DFT results

Formula & Space group & Case & Theory & Result \\
\hline
hexagonal Sc6NiTe2(0001) surface & P-62m & outermost layer Sc3Te2, subsurface Sc3Ni and, on the other side, outermost layer Sc3Ni, subsurface Sc3Te2 & r²SCAN & mean surface energy 1.17 J/m²; mean tensile surface stress averaged over directions 0.8 N/m \\
BaCaPd4 & F-43m & - & r²SCAN & electrons per atom (filled shells, Ba 5p) 5.9; band centre from the Fermi level (filled shells, Ba 5p) -13.71 eV; electrons per atom (filled shells, Pd 4d) 9.5; band centre from the Fermi level (filled shells, Pd 4d) -2.79 eV \\